First-principles data

Formula  Space group  Theory  Remark  Magnetic moment [μB/formula unit]
tetragonal BaAu₂Ge₂  I4/mmm  DFT-PBE  -  0.00
orthorhombic Fe₄S₃  Pna2₁  r2SCAN+rVV10  -  0.00
monoclinic Li₃Sc(BO₃)₂  P2₁/c  DFT (r2SCAN)  -  0.00
CaMgV4O10  Amm2  DFT (r2SCAN)  another spin order may be lower  4.0
SrMo2O7  Cmc21  DFT (r2SCAN)  -  0.00
NaNiF3  Pm-3m  DFT (r2SCAN)  -  0.00
hexagonal WCo₃  P6̄m2  DFT (r2SCAN)  -  0.00
monoclinic Lu₂ZrF₁₀  P2₁  DFT (r2SCAN)  -  0.00
hexagonal Co₄PdCu  P6̄  WC  another spin order may be lower  7.08
trirutile Ta₂VO₆  -  DFT-PBEsol  not the ground state  2.87
monoclinic Fe₂Pt₄Ni₃  C2/m  DFT (r2SCAN)  another spin order may be lower  10.36
ThTe2I2  P-1  vdW-DF3-opt2  -  0.00
D023 MnPd3  I4/mmm  DFT-PBEsol  other calculations of this phase find no net moment  4.67
Ni2In2Ga  P-3m1  DFT (r2SCAN)  -  0.00
trigonal Ni₃Ga₂Al  P3̄m1  DFT (r2SCAN)  -  0.00
LaCo2Ni2B4  P-4  DFT-PBE  -  0.00